Computed values

PBEsol run on Tl in P63/mmc, at 0.5 GPa finished: lowest q = 0 optical phonon frequency ν_opt (minus sign if imaginary) = 33.35 cm-1
PBE+D3 run on hcp magnesium, +1.5% biaxial strain in the (0001) plane finished: lowest q = 0 optical phonon frequency ν_opt (minus sign if imaginary) = 126.3 cm-1
r2SCAN run on NiIn2 in I4/mcm finished: lowest q = 0 optical phonon frequency ν_opt (minus sign if imaginary) = 65.70 cm-1
r2SCAN run on TaTiMoP₃ in P3m1, trigonal finished: lowest q = 0 optical phonon frequency ν_opt (minus sign if imaginary) = 137.5 cm-1
r2SCAN run on diyttrium carbide in R-3m, rhombohedral, +3% uniaxial strain along [0001] finished: lowest q = 0 optical phonon frequency ν_opt (minus sign if imaginary) = 128.4 cm-1
PBEsol run on Ta₂VNbC₂ in P3m1, trigonal finished: lowest q = 0 optical phonon frequency ν_opt (minus sign if imaginary) = 80.54 cm-1, phonon contribution to the basal-plane electrical resistivity at 300 K = 30.88 uOhm cm, c-axis electron-phonon resistivity at 300 K = 29.39 uOhm cm, electron-phonon interaction constant lambda = 0.172, electron MFP at 300 K = 12.65 nm
PBEsol run on InAlSb₂ in P-4m2, tetragonal, -0.75% biaxial strain in the (001) plane finished: lowest q = 0 optical phonon frequency ν_opt (minus sign if imaginary) = 45.22 cm-1, κ_l,avg (300 K) = 12.84 W/mK, lattice thermal conductivity κ_⊥ (normal to c) at 300 K = 13.79 W/mK, c-axis lattice thermal conductivity at 300 K = 10.94 W/mK, Tr(κ_L)/3 at 300 K with zero isotopic mass variance = 12.93 W/mK
MACE-MPA-0 (machine-learned potential) run on WMoCuAl₅ in P4/mmm, tetragonal finished: lowest q = 0 optical phonon frequency ν_opt (minus sign if imaginary) = 100.2 cm-1
PBE run on Pb2GaSbO6 in P4/mmm finished: lowest q = 0 optical phonon frequency ν_opt (minus sign if imaginary) = -66.08 cm-1
r2SCAN run on TiTaCo6 in P-6m2 finished: lowest q = 0 optical phonon frequency ν_opt (minus sign if imaginary) = 126.0 cm-1
PBE run on B2 TiRu in Pm-3m, +3% biaxial strain in the (110) plane finished: lowest q = 0 optical phonon frequency ν_opt (minus sign if imaginary) = 185.6 cm-1
GFN1-xTB (tight binding) run on fluorite-type nickel disilicide, at 8 GPa finished: lowest q = 0 optical phonon frequency ν_opt (minus sign if imaginary) = 214.1 cm-1
LDA run on PbCdI₄ in P3m1, trigonal, +3.6% biaxial strain in the (0001) plane, other dimensions held finished: lowest q = 0 optical phonon frequency ν_opt (minus sign if imaginary) = 12.50 cm-1
optB88-vdW run on CuAl in P-6m2, hexagonal finished: lowest q = 0 optical phonon frequency ν_opt (minus sign if imaginary) = 182.0 cm-1
SevenNet-0 (machine-learned potential) run on B2 RuAl in Pm-3m, +1.6% biaxial strain in the (001) plane finished: lowest q = 0 optical phonon frequency ν_opt (minus sign if imaginary) = 170.6 cm-1
PET-OMat-S (machine-learned potential) run on γ-TiAl in P4/mmm, at 4 GPa finished: lowest q = 0 optical phonon frequency ν_opt (minus sign if imaginary) = 272.5 cm-1
PBE run on NaCl-type lanthanum monotelluride, -3% biaxial strain in the (111) plane finished: lowest q = 0 optical phonon frequency ν_opt (minus sign if imaginary) = 144.9 cm-1
SevenNet-0 (machine-learned potential) run on TiNi₂Al in Fm-3m, cubic finished: lowest q = 0 optical phonon frequency ν_opt (minus sign if imaginary) = 53.27 cm-1
PBEsol run on Ti₂TaAl₅ in P4/mmm, tetragonal finished: lowest q = 0 optical phonon frequency ν_opt (minus sign if imaginary) = 104.6 cm-1, phonon contribution to the basal-plane electrical resistivity at 300 K = 17.74 uOhm cm, c-axis electron-phonon resistivity at 300 K = 31.96 uOhm cm, electron MFP at 300 K = 8.843 nm
PBE run on perovskite-type Sc₃InB finished: lowest q = 0 optical phonon frequency ν_opt (minus sign if imaginary) = 113.5 cm-1
PBEsol run on titanium disulfide in I4₁/amd, tetragonal finished: lowest q = 0 optical phonon frequency ν_opt (minus sign if imaginary) = 60.86 cm-1
optB86b-vdW run on HfNiSi in F-43m, +2.25% uniaxial strain along [001], other dimensions held finished: lowest q = 0 optical phonon frequency ν_opt (minus sign if imaginary) = 228.7 cm-1
PBE+D3 run on B₂NP in Amm2, orthorhombic finished: lowest q = 0 optical phonon frequency ν_opt (minus sign if imaginary) = 371.1 cm-1
PBE run on Cd2SSe in P3m1, -1.2% biaxial strain in the (0001) plane finished: lowest q = 0 optical phonon frequency ν_opt (minus sign if imaginary) = 37.10 cm-1